compound & symmetry & method & result \\
\hline
ZnCu₅ & Amm2 & r²SCAN & energy above hull 13 meV/atom; cohesive energy 3.53 eV/atom; states at Fermi level 0.29 per eV per atom; unenhanced Sommerfeld coefficient 4.08 mJ/(mol K²); density 9.02 g/cm³ \\
GaCoMnTa & F4̄3m & r²SCAN & isochoric heat capacity (50 K) 14.8 J/(mol K); isochoric heat capacity (100 K) 50.0 J/(mol K); isochoric heat capacity (200 K) 82.0 J/(mol K); isochoric heat capacity (298 K) 91.2 J/(mol K); isochoric heat capacity (600 K) 97.6 J/(mol K); isochoric heat capacity (1000 K) 98.8 J/(mol K) \\
AlZn₃Sr₂ & Fmmm & r²SCAN & energy above hull 26 meV/atom; cohesive energy 2.17 eV/atom; states at Fermi level 0.68 per eV per atom; unenhanced Sommerfeld coefficient 9.54 mJ/(mol K²); density 4.29 g/cm³ \\
HfTeH₂ & R3m & r²SCAN & entropy at 298.15 K 79.84 J/(mol K) \\
Sr3Bi2O & Cmcm & r2SCAN+rVV10 & energy above hull 42 meV/atom; cohesive energy 3.96 eV/atom; states at Fermi level 0.15 per eV per atom; unenhanced Sommerfeld coefficient 2.04 mJ/(mol K²); density 6.32 g/cm³; formation energy with spin-orbit coupling -1.659 eV/atom \\
LiO₂ (lithium superoxide) & P6₃/mmc & r2SCAN, harmonic & vibrational entropy at 298 K by r2SCAN 57.6 J/(mol K); highest phonon at Γ without the LO shift by r2SCAN 1283 cm⁻¹; most imaginary phonon (negative, or 0 if there is none) by r2SCAN 0 cm⁻¹; lowest optical phonon at Γ (negative if imaginary) by r2SCAN 172 cm⁻¹; mean phonon frequency by r2SCAN 372 cm⁻¹; zero-point energy by r2SCAN 69.2 meV per atom \\
NiCu₂AgCl₆ & P1̄ & r2SCAN+U & energy above hull 68 meV/atom; states at Fermi level 0.52 per eV per atom; unenhanced Sommerfeld coefficient 12.2 mJ/(mol K²); density 4.00 g/cm³ \\
SnLa₆As₄ & Cmcm & r2SCAN+rVV10 & energy above hull 8 meV/atom; cohesive energy 5.27 eV/atom; states at Fermi level 0.33 per eV per atom; unenhanced Sommerfeld coefficient 8.5 mJ/(mol K²); density 5.98 g/cm³; formation energy with spin-orbit coupling -1.536 eV/atom \\